Simulation summary

With r2SCAN, we obtain for a V_O× center in Sr₂Al₆O₁₁ (space group Pnnm, No. 58) (O-rich environment, lattice site 8h, frac. coords 0.0 0.65 0.32) a formation energy before geometry optimization of 6.82 eV and a change in total magnetic moment of 0.0 μB.
With r2SCAN, we obtain for a V_Ni× center in CaNi₃ (space group R-3m, No. 166) (Ni-rich chemical potential, lattice site 6c, frac. coords. [0, 0, 0.33]) a formation energy before geometry optimization of 1.12 eV and a change in total magnetic moment of -0.3 μB.
Calculations on a V_Dy× center in Dy₆Mn₂₃ (space group Fm-3m, No. 225) (at the Dy-rich extreme) with r2SCAN yield a formation energy before geometry optimization of 3.19 eV and a change in the non-4f part of the net moment of -2.7 μB.
With r2SCAN, we obtain for a V_Ru× center in ScRuP (space group P-62m, No. 189) (at the Ru-rich extreme) a formation energy before geometry optimization of 1.46 eV and a change in total magnetic moment of 0.0 μB.
With r2SCAN+rVV10, we obtain for a neutral Cu vacancy in Ag3CuIn4Te8 (space group P-4) (Cu-rich) a formation energy before geometry optimization of 0.44 eV.
Calculations on a neutral V vacancy in GeV4Se8 (space group I-4m2) (V-rich) with r2SCAN yield a formation energy before geometry optimization of 3.46 eV.
Calculations on a V_Co× center in LaCoGe₂ (space group Cmcm, No. 63) (at the Co-rich extreme) with r2SCAN yield a formation energy before geometry optimization of 0.62 eV and a change in total magnetic moment of 0.6 μB.
Calculations on a V_Ti× center in Ti₂Ni₉Rh (space group P4/mmm, No. 123) (at the Ti-rich extreme) with r2SCAN yield a formation energy before geometry optimization of 3.33 eV and a change in total magnetic moment of 1.4 μB.
Calculations on a V_O× center in Gd₆IrO₁₂ (space group R-3, No. 148) (Wyckoff site 18f, x = 0.03, y = 0.22, z = 0.4, O-rich chemical potential) with r2SCAN yield a formation energy before geometry optimization of 4.94 eV.
With r2SCAN, we obtain for a V_Zr× center in Pb₂ZrTiO₆ (space group I4mm, No. 107) (at the Zr-rich extreme) a formation energy before geometry optimization of 17.60 eV and a change in total magnetic moment of 2 μB.
With r2SCAN, we obtain for a V_O× center in beta-MgMoO₄ (8j site at (0.14, 0.36, 0.61), O-rich conditions) a formation energy before geometry optimization of 5.46 eV and a change in total magnetic moment of 0.0 μB.
With r2SCAN, we obtain for a V_Al× center in Mg₇Al₂₂O₄₀ (space group Cm, No. 8) (Wyckoff position 2a at (0.14, 0, 0.39), Al-rich limit) a formation energy before geometry optimization of 12.45 eV and a change in total magnetic moment of 2.9 μB.
Calculations on a neutral Ca vacancy in CaLa2Cu2O6 (space group I4/mmm) (Ca-rich) with r2SCAN yield a formation energy before geometry optimization of 8.08 eV and a change in total magnetic moment of 0.1 μB.
With r2SCAN, we obtain for a neutral O vacancy in CaNb4O11 (space group P6322) (site 4f at 1/3 2/3 0.03, O-rich) a formation energy before geometry optimization of 5.20 eV and a change in total magnetic moment of 0.0 μB.
With r2SCAN, we obtain for a V_Ni× center in Ni₃PtSi₄ (space group P2₁/m, No. 11) (Wyckoff 2e, x = 0.51, y = 0.25, z = 0.9, nickel-rich growth conditions) a formation energy before geometry optimization of 1.90 eV and a change in total magnetic moment of 0.0 μB.
With r2SCAN, we obtain for a V_H× center in orthorhombic LiBH₄ (8d (0.21, 0.03, 0.42), H-rich chemical potentials) a formation energy before geometry optimization of 2.04 eV and a change in total magnetic moment of 1 μB.
Calculations on a V_Cu× center in stannite CuZn₂InSe₄ (at the Cu-rich extreme) with r2SCAN yield a formation energy before geometry optimization of 0.73 eV.
Calculations on a V_Ag× center in Ag₂PdO₂ (space group Immm, No. 71) (at the Ag-rich extreme) with r2SCAN yield a formation energy before geometry optimization of 0.61 eV.
With r2SCAN, we obtain for a V_O× center in CaCu₂O₃ (space group Cmmm, No. 65) (4j site at (0, 0.17, 0.5), O-rich conditions) a formation energy before geometry optimization of 3.12 eV and a change in total magnetic moment of 0.0 μB.
With r2SCAN, we obtain for a V_Te× center in Pd₅Te (space group C2/m, No. 12) (at the Te-rich extreme) (remark: ends as Pd on Te's site beside a vacancy of Pd) a formation energy before geometry optimization of 2.94 eV and a change in total magnetic moment of 0.0 μB.
With r2SCAN, we obtain for a V_Pd× center in Pd₃S (space group Cmcm, No. 63) (Wyckoff site 8g, x = 0.19, y = 0.35, z = 0.25, palladium-rich environment) a formation energy before geometry optimization of 0.60 eV and a change in total magnetic moment of 0.0 μB.
Calculations on a neutral Cl vacancy in C18H18ClFeN (space group P-1) (Cl-rich) with r2SCAN+rVV10 yield a formation energy before geometry optimization of 3.18 eV and a change in total magnetic moment of 1 μB.
Calculations on a V_Pd× center in LaPdAl₃ (space group I4mm, No. 107) (at the Pd-rich extreme) with r2SCAN yield a formation energy before geometry optimization of 2.89 eV and a change in total magnetic moment of 0.0 μB.
Calculations on a neutral Cu vacancy in Ca2CuFeO3Se (space group P4/nmm) (Cu-rich) with r2SCAN (remark: Another defect let the crystal relax to a form that is 2 meV per atom lower, so the crystal is unstable at 0 K, and these numbers are for the undistorted form) yield a formation energy before geometry optimization of 0.09 eV.
With r2SCAN+rVV10, we obtain for a V_Sr× center in Sr₃Al₂As₄ (space group C2/c, No. 15) (Wyckoff 4e, x = 0, y = 0.1, z = 0.25, strontium-rich growth conditions) a formation energy before geometry optimization of 4.99 eV.
With r2SCAN+rVV10, we obtain for a V_Te× center in Sr₂YGaTe₅ (space group Cmc2₁, No. 36) (Wyckoff position 4a at (0, 0.5, 0.92), Te-rich limit) a formation energy before geometry optimization of 2.70 eV and a change in total magnetic moment of 0.0 μB.
With r2SCAN, we obtain for a V_Ir× center in Cu3Au-type ZrIr₃ (at the Ir-rich extreme) a formation energy before geometry optimization of 3.03 eV and a change in total magnetic moment of 0.0 μB.
Calculations on a V_Bi× center in monoclinic SrBiO₃ (Wyckoff 2d, x = 0.5, y = 0, z = 0.5, bismuth-rich growth conditions) with r2SCAN yield a formation energy before geometry optimization of 7.44 eV.
With r2SCAN, we obtain for a V_Cu× center in Cu₂CdGeSeS₃ (space group Cm, No. 8) (at the Cu-rich extreme) a formation energy before geometry optimization of 0.71 eV.
Calculations on a neutral O vacancy in YCu2O4 (space group I41/a) (O-rich) with r2SCAN yield a formation energy before geometry optimization of 3.16 eV and a change in total magnetic moment of 0.0 μB.
Calculations on a V_Zn× center in CaZn₂As₂ (space group P-3m1, No. 164) (at the Zn-rich extreme) with r2SCAN yield a formation energy before geometry optimization of 1.84 eV and a change in total magnetic moment of 0.0 μB.
Calculations on a V_Ca× center in Ca₂PdGe₃ (space group P6/mmm, No. 191) (Wyckoff position 1a at (0, 0, 0), Ca-rich limit) with r2SCAN yield a formation energy before geometry optimization of 3.58 eV and a change in total magnetic moment of 0.0 μB.